When Li replacing Ca in monoclinic CaB<sub>5</sub>O<sub>8</sub>(OH)·H<sub>2</sub>O (P2<sub>1</sub>/c, #14) is calculated with r2SCAN+rVV10 with HSE06 band edges (remark: further charges may be stable), the trap level E<sub>t</sub> − E<sub>v</sub> (0/-) is 2.00 eV and the trap depth E<sub>c</sub> − E<sub>t</sub> (0/-) is 5.33 eV.
When monoclinic Ba<sub>2</sub>SrSn<sub>2</sub>As<sub>4</sub> (C2/m, #12) is calculated with r2SCAN+rVV10, the density of electronic states at ε<sub>F</sub> is 0.12 per eV per atom.
When cubic NbIrTiAl (F-43m, #216) (with the lattice vectors of NbIrCuAl) is calculated with HISS, the frequency of the lowest Γ-point optical mode (negative values denote imaginary frequencies) is 208.4 cm^-1.
When hole carriers in orthorhombic ordered BaSe<sub>0.2</sub>S<sub>0.8</sub> (Immm, #71) is calculated with HSE06 + SOC, the thermopower S with 1e+18 carriers/cm³ at 900 K is 754 μV/K, the thermopower S with 1e+19 carriers/cm³ at 900 K is 556 μV/K, the thermopower S with 1e+20 carriers/cm³ at 900 K is 359 μV/K and the thermopower S with 1e+21 carriers/cm³ at 900 K is 172 μV/K.